| crystal | space group | method | remark | energy relative to the composition-weighted average of Mg$_2$NbPd$_3$ and Mg$_2$NbAu$_3$ in their P4/mmm forms [meV/atom] |
|---|---|---|---|---|
| Au$_3$Pd$_3$Nb$_2$Mg$_4$ | I4/mmm | PBEsol | doubtful: the cell and its end members may not have kept one structure | 1.279 |